First-principles data

At the r2SCAN+rVV10 level, TlOsO$_{3}$ (space group R$\bar{3}$, #148) shows a layer thickness between outermost atomic planes of 5.06 Å, a layer strain upon isolation from the bulk of -0.6 %, a bulk layer spacing d of 6.65 Å and a shortest interlayer contact of 3.47 Å.
According to r2SCAN+rVV10, AgTe2Se3 (space group I4/mmm) has a layer thickness between outermost atomic planes of 5.57 Å, a layer strain upon isolation from the bulk of 0.4 %, a bulk layer spacing d of 9.13 Å and a shortest interlayer contact of 3.66 Å.
According to r2SCAN+rVV10, Na$_{2}$OsCl$_{6}$ (space group R$\bar{3}$, #148) has a layer thickness between outermost atomic planes of 2.75 Å, a bulk layer spacing d of 5.50 Å and a shortest interlayer contact of 3.53 Å.
At the r2SCAN+rVV10 level, Li$_{2}$C$_{6}$H$_{4}$O$_{8}$S$_{2}$·2H$_{2}$O (space group P$\bar{1}$, #2) shows a layer thickness between outermost atomic planes of 6.29 Å, a bulk layer spacing d of 6.90 Å and a shortest interlayer contact of 1.73 Å.
At the r2SCAN+rVV10 level, HfNbSe4 (space group C2/m) shows a layer thickness between outermost atomic planes of 3.22 Å, a layer strain upon isolation from the bulk of 0.0 %, a bulk layer spacing d of 6.22 Å and a shortest interlayer contact of 3.64 Å.
According to r2SCAN+rVV10, CuAsO$_{2}$ (space group P$\bar{1}$, #2) has a layer thickness between outermost atomic planes of 1.56 Å, a bulk layer spacing d of 3.67 Å and a shortest interlayer contact of 3.08 Å.
At the r2SCAN+rVV10 level, Zr$_{2}$TiTe$_{6}$ (space group C2/m, #12) shows a layer thickness between outermost atomic planes of 3.60 Å, a layer strain upon isolation from the bulk of 0.0 %, a bulk layer spacing d of 6.70 Å and a shortest interlayer contact of 3.86 Å.
According to r2SCAN+rVV10, AuSbSe (space group Pc, #7) has a layer thickness between outermost atomic planes of 1.86 Å, a bulk layer spacing d of 4.18 Å and a shortest interlayer contact of 3.32 Å.